At the r²SCAN level, Ga$_8$Fe$_4$Y [I4/mmm, tetragonal] shows a log moment slope with log volume of 1.23 and a hydrostatic bulk modulus of 105 GPa.
At the r²SCAN+rVV10 level, glassy Te$_{0.49}$Ge$_{0.33}$S$_{0.18}$ (remark: a learned potential made the glass; this method failed its lab check; its conductivities tend to be low) shows a Allen-Feldman thermal conductivity (600 K) of 0.134 W/(m K).
According to r²SCAN with spin–orbit coupling, In2SnMoO8 [Cmmm] has a valence spin splitting of 0.00 meV, a valence spin splitting coefficient α of 0.00 eV Å, a conduction spin splitting of 0.00 meV and a conduction spin splitting coefficient α of 0.00 eV Å.
According to r²SCAN+U, Cr$_3$O$_{13}$P$_3$ [P2$_1$/m, monoclinic] has a states at the Fermi level per eV per atom of its element (Cr 3d) of 0.55, a states at the Fermi level per eV per atom of its element (P 3p) of 0.009 and a states at the Fermi level per eV per atom of its element (O 2p) of 0.18.
At the r²SCAN level, BeZn$_3$O$_4$ [I$\bar{4}$2m, tetragonal] shows a powder d of 4.30 pm/V, a largest d with pump and harmonic polarised alike of 5.88 pm/V and a Miller ratio of 0.178 pm/V.
According to r²SCAN, AlZn$_3$Au$_{12}$ [P4/mmm, tetragonal] has an absorption of a small sphere in water (400 to 700 nm) of 25 μm²/μm³ and an absorption of a small sphere in water (700 to 1350 nm) of 1.7 μm²/μm³.
According to HSE06, V$_5$O$_{12}$ [C2, monoclinic] has an electronic permittivity of 4.29, a refractive index of 2.07, a birefringence of 0.190, a reflectance below the gap of 0.122 and an electronic polarisability of 29.6 Å³ per formula unit.
Experiment gives TlInTe2 (I4/mcm) at ambient pressure a band gap of 0.86 eV (indirect). According to WC, TlSe-type thallium indium ditelluride (at 3 GPa) has a calculated band gap of 0.00 eV.